Calculated properties

[r2SCAN with HSE06 band edges] zirconium titanate (P2/c, No. 13), Ti vacancy, defect formation energy minimized over growth conditions: formation energy with Fermi level at valence band top (charge -3) = 12.27 eV, formation energy with Fermi level at valence band top (charge -4) = 14.06 eV
[r2SCAN+rVV10] amorphous Zn43Sn40Hf17 oxide (remark: a learned potential made the glass; this method failed its lab check; its conductivities tend to be low): Allen-Feldman thermal conductivity at 300 K = 0.810 W/(m K), thermal diffusivity at 300 K = 0.309 mm²/s